First-principles data

We ran r²SCAN on the titanium disilicide/indium arsenide (001) metal-semiconductor junction and found that its energy per unit interface area is 1.09 J m⁻².
When the α-FeSi2/silicon(111) metal-semiconductor junction is calculated with r²SCAN, the energy per unit interface area is 1.39 J m⁻².
When WB2 on InAs(110) is calculated with r²SCAN, the energy per unit interface area is 1.97 J m⁻².
When the Ni3Sn4/3C-SiC(110) metal-semiconductor junction is calculated with r²SCAN, the energy per unit interface area is 2.31 J m⁻².
When the HfGe/zinc oxide (000-1) metal-semiconductor junction is calculated with r²SCAN, the energy per unit interface area is -3.45 J m⁻².
When RuAl on 4H-SiC(0001) is calculated with r²SCAN, the energy per unit interface area is 1.88 J m⁻².
We ran r²SCAN on the potassium/SiGe(001) metal-semiconductor junction and found that its energy per unit interface area is -0.08 J m⁻².
We ran r²SCAN on the ZrRu2/silicon(110) metal-semiconductor junction and found that its energy per unit interface area is -0.03 J m⁻².
We ran r²SCAN on the chromium/diamond(001) metal-semiconductor junction and found that its energy per unit interface area is 3.97 J m⁻².
We ran r²SCAN on the ScCu2Ga/AlGaN2(000-1) metal-semiconductor junction and found that its energy per unit interface area is -0.06 J m⁻².
We ran r²SCAN on the Pd3Sn/zinc telluride (110) metal-semiconductor junction and found that its energy per unit interface area is 0.89 J m⁻².
When the La2Ni3/gallium arsenide (001) metal-semiconductor junction is calculated with r²SCAN, the energy per unit interface area is -1.74 J m⁻².